When the Au (111)/PtS2 (0001) interface is calculated with r²SCAN+rVV10 (remark: this method failed a lab check: work of separation), the separation work is 0.861 J m⁻².